Simulation summary

Crystal; Functional; Result
natrotantite (Na₂Ta₄O₁₁); MACE-MPA-0 (machine-learned potential); unit cell volume (hexagonal axes, Z = 6) 1257 Å³
rocksalt EuO; DFT-PBE; "unit cell volume 129.3 Å³; number of atoms in the cell 8"